Q: What does r2SCAN with HSE06 band edges give for Si(110) contacted by Zr5Ge3?
A: The n-type barrier height is 0.163 eV and the p-type barrier height is 0.956 eV.

Q: What does HSEsol give for ordered Cd0.625Hg0.375Te (P-4)?
A: The elastic constant C13 is 38.54 GPa, the elastic constant C33 is 57.75 GPa, the elastic constant C44 is 22.67 GPa and the Poisson's ratio (Voigt–Reuss–Hill average) is 0.340.

Task: estimate the r2SCAN result for BaPdInSi2 (I4mm).
Answer: ab-plane electron-phonon resistivity at room temperature 39.79 μΩ·cm, c-axis electron-phonon resistivity at room temperature 31.59 μΩ·cm, electron-phonon coupling parameter 0.568 and electronic mean free path ℓ at room temperature 6.487 nm

Task: estimate the r2SCAN+U result for Ag6CuF8 (C2/m).
Answer: magnetic moment per atom 0.1 μB/atom

Q: What does r2SCAN+rVV10 give for tetragonal PdS(001) on trirutile MgTa2O6(100)?
A: The work of interfacial separation is 0.430 J m-2, the d_min (film–substrate) is 2.16 Å and the interface dipole potential step ΔV is 0.678 eV.

Task: estimate the r2SCAN shifted to the HSE06 gap result for NaCr(SeO4)2 (C2/m).
Answer: refractive index n (λ → ∞) 1.76, electronic dielectric constant 3.11, index of refraction at 589 nm 1.79, birefringence Δn at long wavelengths 0.031, birefringence at 589 nm 0.030 and constringence 43

Task: estimate the HSE06 result for Al3Au4Sn (Im-3m) (remark: doubtful: it includes the strain energy of another functional's geometry).
Answer: formation enthalpy -0.1 eV per atom

Q: What does r2SCAN+rVV10 give for ordered FrI0.75Cl0.25 (Cmmm)?
A: The mean atoms-in-molecules (AIM) charge on Fr is 0.83 e, the mean atoms-in-molecules (AIM) charge on I is -0.81 e and the mean atoms-in-molecules (AIM) charge on Cl is -0.88 e.

Q: What does HSE06 give for a nearest-neighbor Ge_{La}–V_{La} pair in hexagonal lanthanum oxide (remark: the host may rearrange around Ge_La–v_La(-4); Ge_La–v_La(-4) may not be converged; some electrons of Ge_La–v_La(-6) may be the host's own; Ge_La–v_La(-6) may not be converged; Ge_La–v_La can rearrange into a lower defect; the host may rearrange around Ge_La–v_La(-6))?
A: The (4−/6−) thermodynamic transition level above the valence band edge is 4.89 eV and the (4−/6−) thermodynamic transition level below the conduction band edge is 0.41 eV.

Task: estimate the r2SCAN result for Sc4ZnC2Bi (P-6m2).
Answer: density of states at the Fermi level with spin-orbit coupling 0.44 per eV per atom

Task: estimate the rev-vdW-DF2 result for diphosphorus trisulfide (P21/m) (remark: doubtful: so small a gap may close between the k-points).
Answer: median optical transition energy 1.541 eV

Q: What does r2SCAN+rVV10 give for Hf3TeSe2 (P-62m)?
A: The magnetic moment per atom is 0.0 μB/atom.

Task: estimate the r2SCAN result for Ca6Au2N3Cl (P-3m1).
Answer: ab-plane hole mass 4.8 mₑ

Task: estimate the PBEsol result for PtCuAl2 (Fm-3m).
Answer: B_0 171 GPa

Task: estimate the r2SCAN+rVV10 result for ordered In0.75Al0.25Sb (I-42m).
Answer: in-plane (ab) electron effective mass 0.044 mₑ and m_e* along c 0.049 mₑ

Q: What does r2SCAN give for Ca2MgIr3Si4 (P-4m2)?
A: The mean Bader basin volume V_Bader of Ca is 12.8 Å^3, the mean Bader basin volume V_Bader of Mg is 5.5 Å^3, the mean Bader basin volume V_Bader of Ir is 27.3 Å^3 and the mean Bader basin volume V_Bader of Si is 15.3 Å^3.